DFT results

1. Ta4CO (space group C2/m, No. 12): r2SCAN volume of the conventional unit cell (Z = 2) 163.7 Å³, volume per atom 13.64 Å³
2. Hg3Te2F2 (space group I2_13, No. 199): SevenNet-l3i5 (machine-learned potential) volume of the conventional unit cell 746.6 Å³, number of atoms in the cell 28, volume per atom 26.67 Å³
3. CrSbO4 (space group Cmmm): r2SCAN+U volume of the conventional unit cell (12 atoms) 129.6 Å³
4. KTaO3 (space group Pm-3m): HSE06 volume of the conventional unit cell (5 atoms) 63.35 Å³